First-principles data

At the r2SCAN with spin–orbit coupling level, tetragonal ZrMnNiAl5 (space group I4mm) shows a magnetocrystalline anisotropy constant of -0.31 MJ/m³, a magnetic anisotropy energy (MAE) of -0.23 meV per magnetic atom and a spin magnetisation of 0.32 T.

According to r2SCAN, La2Mg15In2 (space group R-3m) has a calculated bandgap energy of 0.00 eV.

According to HSE06, monoclinic ZrTe4 (space group P2_1/m) has a calculated E_g (direct) of 0.71 eV and a calculated band-gap energy (incl. SOC) of 0.47 eV.

At the r2SCAN level, rhombohedral La6TaO12 (space group R-3) shows a Curie point T_c of 79 K, a molecular-field ordering temperature of 114 K, a T_CW of 114 K and a bandwidth of the spin-wave dispersion of 715 meV.

According to PBEsol, monoclinic CaGa2S2Te2 (space group C2) has a conduction-band effective mass of 0.45 m0.

At the r2SCAN level, the 119Sn Mössbauer spectrum of YAg2SnSe4 (space group P2/m) shows a Sn isomer shift δ (vs. CaSnO3 or SnO2) of 2.86 mm/s, a Sn Mössbauer ΔE_Q of 0.10 mm/s, a zz component of the Sn electric-field-gradient tensor in its principal axis system of 1.05 ×10²¹ V/m² and an electric field gradient asymmetry η at the tin nucleus of 0.97.

According to r2SCAN, tetragonal ScMg4 (space group I4/mmm) has a zz component of the Sc electric-field-gradient tensor in its principal axis system of 1.72 ×10²¹ V/m², an electric field gradient asymmetry η at the scandium nucleus of 0.00, a Sc quadrupolar coupling constant C_Q (absolute value) of 9.15 MHz and a frequency of the uppermost Sc NQR line of 1.96 MHz.

According to r2SCAN, orthorhombic Sr3Pd2Au2Si4 (space group Immm) has a formation enthalpy of -0.75 eV atom⁻¹.